{"formula": "WBO3", "sg": "P6_3/m, No. 176", "xc": "r2SCAN+U", "largest atomic moment [μB]": 1.51, "magnetisation [T]": 0.00}
{"formula": "ordered Hg0.8Mg0.2S0.8Se0.2", "sg": "R3m, No. 160", "xc": "PBEsol", "formation energy [eV per atom]": -0.41}
{"formula": "ScAsTe", "sg": "Pnma, No. 62", "xc": "ensemble Monte Carlo (on r2SCAN's valleys corrected by HSE06)", "remark": "with couplings borrowed from higher states", "fall of the electrons' velocity between the field of its maximum and twice that field [%]": 9, "maximum drift velocity of electrons [10⁷ cm/s]": 0.48, "field at which electrons reach 90% of their maximum velocity [kV/cm]": 24, "electron mobility along the field by Monte Carlo [cm²/(V s)]": 330, "mean energy of electrons at 100 kV/cm [eV]": 0.218, "mean velocity of electrons over their first 50 nm at 100 kV/cm [10⁷ cm/s]": 0.58}
{"formula": "I41/amd ScVO4(110) on Pmn21 Cu3AsS4(110)", "xc": "r2SCAN+rVV10 with HSE06 band edges", "valence offset (film less substrate) [eV]": -3.19, "conduction offset (film less substrate) [eV]": -0.02}